compound	space group	case	method	remark	result
tetragonal Rh5Y4Ca	P4/mmm, No. 123	-	optB88-vdW	-	DOS near E_F (about ±0.2 eV) 0.445 states/eV per atom
tetragonal ZnCu2GeTe4	I-42m, No. 121	under uniaxial strain of +0.75% in the [100] direction	PET-MAD-S 1.6 (machine-learned potential)	without LO-TO splitting	highest Γ-point phonon frequency 218 cm-1